Calculations on Y₃IrC (yttrium iridium carbide) (#63) with r²SCAN yield a crystal density of 7.37 g/cc, a formation energy ΔEcp relative to the most competing phases of 89 meV atom⁻¹, a cohesive energy of 5.98 eV atom⁻¹ and an electronic density of states at the Fermi level N(EF) of 0.55 per eV per atom.
Calculations on Fe at infinite dilution in Zr₃Zn₃N (zirconium zinc nitride) (#227) with r²SCAN (remark: it replaces Zn; with a chemical potential of -0.44 eV for the replaced atom) yield a dissolution energy from the elemental solute of 0.30 eV.